Simulation summary

VCrRuGa (space group F-43m); r²SCAN; elastic shear modulus 100 GPa; elastic modulus (E) 255 GPa; Poisson coefficient 0.27; ρ 8.46 g/cm^3; K 189 GPa; elastic anisotropy (universal index) 0.57
thortveitite-type Sc2Ge2O7 (space group C2/m), +1.5% biaxial strain in the (100) plane; rigid-ion Morse (force field); mean atomic volume 13 Å³/atom
Co3InC (space group Pm-3m); r²SCAN (remark: doubtful: a missing or small moment may come from starting with too little spin, or none); density of electronic states g(E) within roughly 0.4 eV on either side of the Fermi level 0.807 states/eV per atom; largest normal-mode wavenumber at the simulation cell's Brillouin-zone center 700.0 1/cm
TaRhGe (space group Pnma, No. 62); r²SCAN; closest Rh–Ge contact distance 2.44 Å; closest Ta–Ge contact distance 2.69 Å
Fr4VS4 (space group P4_2/nmc, No. 137); r²SCAN+rVV10; energy above hull (E_hull) 0.0 meV/atom; ρ 5.27 g/cm^3; spin-orbit-corrected formation energy per atom -1.330 eV atom⁻¹
ThH2S (space group Pmmn, No. 59); r²SCAN; aa component of the lattice thermal conductivity tensor at 300 K (BTE with r2SCAN force constants) 19.58 W m-1 K-1; κ_lat,b (300 K, BTE, r2SCAN) 14.35 W m-1 K-1; c-axis κ_lat at 300 K from first-principles Boltzmann transport (r²SCAN) 8.60 W m-1 K-1; phonon mean free path at 50% cumulative lattice thermal conductivity at 300 K (BTE, r2SCAN) 56.1 nm; direction-averaged phonon thermal conductivity of the isotopically pure crystal at 300 K from the Boltzmann transport equation with r2SCAN 14.21 W m-1 K-1; relative weight of four-phonon processes in the scattering of heat-conducting phonons at 300 K (r2SCAN Boltzmann transport) 2.6 %
Ba2ZrOSe3 (space group Immm, No. 71); r²SCAN+rVV10; C44 25.9 GPa; C55 9.3 GPa; C66 42.6 GPa
Na2MgSnSe4 (space group C2, No. 5); r²SCAN+rVV10; average Bader volume of Na 10.0 Å3; average Bader volume of Mg 6.9 Å3; average Bader volume of Sn 19.7 Å3; average Bader volume of Se 40.2 Å3
hexagonal MoSe2(0001) on top of rhombohedral Bi2GeTe4(0001); r²SCAN+rVV10; work of separation 0.272 J/m2; minimum interfacial distance 3.57 Å; dipole potential step across the interface 0.0287 eV
HfMn2Ni9 (space group P4/mmm, No. 123), -0.75% uniaxial strain along [100]; r²SCAN; lattice constant c 10.79 Å; ρ 9.685 g/cm^3; average distance from each atom to its closest neighbor 2.504 Å; minimum distance from Hf to its nearest neighbors 2.548 Å; largest Hf–ligand distance in the first coordination shell 2.624 Å; average lateral strain 0.273 %
Ag5Al2F12 (space group C2/m); r²SCAN; mean Bader charge on silver atoms 0.90 e; mean Bader charge on aluminum atoms 2.63 e; mean Bader charge on fluorine atoms -0.81 e
NdFe4Al8 (space group I4/mmm, No. 139); r²SCAN; net magnetisation without the 4f contribution 7.38 μB per formula unit; μ₀M (excl. 4f moments) 0.44 T; Fermi-level spin polarization in percent (4f moments excluded) -40
Na2TlYCl6 (space group R-3, No. 148); r²SCAN+rVV10; yttrium electric field gradient (Vzz) -1.99 ×10²¹ V/m²; Y quadrupolar asymmetry parameter ηQ 0.00; chlorine electric field gradient (Vzz) 3.94 ×10²¹ V/m²; Cl quadrupolar asymmetry parameter ηQ 0.32; Cl quadrupolar coupling constant CQ (absolute value) 7.78 MHz; highest nuclear quadrupole resonance frequency of chlorine 3.96 MHz
BaMg6Ga4 (space group P-6m2, No. 187); r²SCAN; g(EF) 0.28 per eV per atom
Ca3Mn2WO9 (space group P2_1/c, No. 14); HSE06; theoretical band-gap energy 1.2 eV
MgMn2C (space group P6_3/mmc, No. 194); r²SCAN; formation enthalpy 0.0 eV atom⁻¹
LiMnVF6 (space group P4_2nm, No. 102); PBEsol+U; ωLO,max 604 1/cm
Fe3SnSi2 (space group P6/mmm, No. 191); r²SCAN with spin-orbit coupling in second variation; orbital moment mL of the most magnetic atom calculated with r²SCAN 0.040 μB
reidite (ZrSiO4) (space group I41/a), (101) surface, ending in ZrO over O, from the bulk band edges; HSE06; VBM depth below vacuum 7.3 eV
cubic SrPd2(100) on top of cubic MnS(100); r²SCAN+rVV10; minimum interfacial distance 2.46 Å; dipole potential step across the interface 0.10 eV
cubic La2Hf2O7(110) covered by tetragonal ZnSnP2(110); r²SCAN+rVV10 with HSE06 band edges; Ev(film) - Ev(substrate) 2.66 eV; Ec(film) - Ec(substrate) -1.53 eV
CeBiOSe2 (space group P4/nmm, No. 129); r²SCAN; closest Ce–O contact distance 2.38 Å; closest Bi–Se contact distance 2.69 Å
orthorhombic TiSi(001) on top of thortveitite-type In2Si2O7(110); r²SCAN+rVV10 (remark: this method failed a lab check: work of separation); work of separation 1.80 J/m2
ZrTi2In4 (space group I4/mmm, No. 139); r²SCAN; Curie–Weiss θ 137 K
BiOSe (space group I4/mmm), (103) surface, ending in OSe over 2 Bi, from the bulk band edges; r²SCAN; VBM depth below vacuum 5.0 eV
Bi2In3S7 (space group Cmc2_1, No. 36); r²SCAN+rVV10; number of 3p electrons per sulfur atom in filled states 4.6; DOS-weighted average of E − EF over occupied S 3p states -4.08 eV
Ga3Al3P4Sb2 (space group P3m1, No. 156), on the lattice of Ga3Al3P4As2; PET-OMAD-S (machine-learned potential); stiffness matrix element C44 30.06 GPa; Poisson's ratio (Voigt–Reuss–Hill average) 0.349; isotropic aggregate VP 5.609 km/s; polycrystalline transverse sound velocity 2.698 km/s; Debye temperature (elastic) 326.8 K
CsPrS2 (space group R-3m, No. 166), Ho dopant on a Pr site; r²SCAN+rVV10 with HSE06 band edges; number of unpaired electrons outside 4f shells in charge state +2 0.00; number of unpaired electrons outside 4f shells in charge state +1 1; number of unpaired electrons outside 4f shells in charge state 0 0.00
TlLaI (space group R-3m); r²SCAN+rVV10; electron density-of-states effective mass 1.7 m₀; Nc at 300 K 5.4e+19 per cm³; E_CB2 − E_CB1 0.76 eV; hole mass 0.78 m₀; mh* (DOS) 0.81 m₀; Nv at 300 K 1.8e+19 per cm³
chalcopyrite AgGaS2, antisite Ga on the Ag sublattice; r²SCAN with HSE06 band edges (remark: further charges may be stable); number of unpaired electrons in the +2 charge state 0.00; number of unpaired electrons in the +1 charge state 1; number of unpaired electrons in the 0 charge state 0.00
Na2Bi2O2SSe (space group P4mm, No. 99), -1.5% uniaxial strain along [001]; PET-OMAD-S+D3(BJ) (machine-learned potential); mean atomic volume 18 Å³/atom
Ba2CaTe3 (space group P-3m1, No. 164), Li dopant on a Ca site; r²SCAN+rVV10 with HSE06 band edges (remark: further charges may be stable); zero-phonon line (ZPL) for electron capture at q = 0 1.83 eV; relaxation energy for electron capture in charge state 0 0.46 eV; avg. phonon energy (e⁻ capture at q = 0) 17 meV; lower bound on the HR factor for electron capture at charge 0 26.4; classical barrier for electron capture by multiphonon emission at a center of charge 0 1.04 eV; emission peak energy for radiative electron capture in charge state 0 1.38 eV